## SrMg3Sn2 (C2/m)
DFT (r2SCAN) results
bulk modulus: 39 GPa

## rock-salt YN (Fm-3m), +1.2% shear, axes [001] and [110]
SG4 results
lowest optical phonon at the zone centre (negative if imaginary): 189.9 cm⁻¹

## Cs3Ag2Cl2Br3 (I4/mmm)
DFT (PBEsol) results
mean electronic relative permittivity: 3.236
long-wavelength refractive index (mean over directions): 1.799
birefringence (extraordinary less ordinary index): -0.048

## BaPtO₃ (Cmcm)
DFT (PBEsol) results
volume: 13.4 Å³ per atom

## TiMnCoSi (F-43m)
r2SCAN shifted to the HSE06 gap results
refractive index at long wavelengths: 4.50
electronic permittivity: 20.3
refractive index at 589 nm: 5.77
onset of direct absorption at 1 per μm: 1.76 eV
theoretical onset above band gap: 0.23 eV
onset of direct absorption at 10 per μm: 2.15 eV

## Zr₃RhC (Cmcm)
DFT (r2SCAN) results
absorption of a small sphere in water (400 to 700 nm): 17 μm²/μm³
absorption of a small sphere in water (700 to 1350 nm): 4.9 μm²/μm³

## ScRh₃(110) on a NaYS₂(10-14) substrate, fit 2
r2SCAN+rVV10 results
shortest distance across: 2.30 Å
interface dipole: 0.902 eV

## YNiAu (C2/m)
DFT (r2SCAN) results
field gradient Vzz (Y): 3.87 ×10²¹ V/m²
field gradient's asymmetry (Y): 0.00
field gradient Vzz (Ni): 2.95 ×10²¹ V/m²
field gradient's asymmetry (Ni): 0.10
quadrupole coupling size (Ni): 11.5 MHz
highest NQR line (Ni): 5.78 MHz

## melt-quenched amorphous Ge₂₇Te₇₃
r2SCAN+rVV10 results
remark: a learned potential made the glass
density: 5.368 g/cm³
Young's modulus: 19.233 GPa
mean coordination: 2.627
mean bond length: 2.692 Å
formation energy: 0.072 eV/atom

## FeReF₆ (C2/m)
r2SCAN+U results
net moment: 0.12 μB per atom

## Ti₃Al₂O (P4₁32)
DFT (r2SCAN) results
elastic constant (C11): 310 GPa
elastic constant (C12): 82.4 GPa
elastic constant (C44): 110 GPa

## TbTl3 (Pm-3m)
DFT (r2SCAN) results
field gradient Vzz (Tb): 0.00 ×10²¹ V/m²
field gradient Vzz (Tl): 29.2 ×10²¹ V/m²
field gradient's asymmetry (Tl): 0.00

## BaSrCrO4 (P21/m)
r2SCAN+U results
distance to the next valence band of its spin: 0.00 eV

## MgCd₂ZnSe₄ (I-4), fluorine substitutional on selenium, optimal growth conditions for forming the defect
r2SCAN+rVV10 with HSE06 band edges results
formation energy with Fermi level at valence band top (charge +1): 0.52 eV
formation energy with Fermi level at valence band top (charge 0): 2.51 eV
formation energy with Fermi level at valence band top (charge -1): 4.02 eV

## face-centered cubic Xe
HSE06+D3 results
volume: 72.0 Å³ per atom

## ZnSb₂F₈ (C2/m)
r2SCAN + spin-orbit coupling results
valence spin splitting: 0.00 meV
valence spin splitting coefficient α: 0.00 eV Å
conduction spin splitting: 0.00 meV
conduction spin splitting coefficient α: 0.00 eV Å